Cr₂Rh₃Cu (#123)
functional: PBEsol
cell volume: 74.95 Å³
number of atoms in the cell: 6

Zr8C4N3 (C2/m)
functional: r2SCAN
volume of the conventional unit cell (30 atoms): 404.4 Å³

Sr₄NbSnTi₂O₁₂ (#139)
functional: MACE-MPA-0 (machine-learned potential)
unit-cell volume (40 atoms): 520.8 Å³

SrCu₃Au₂ (#191)
functional: r2SCAN
unit cell volume (Z = 1): 107.9 Å³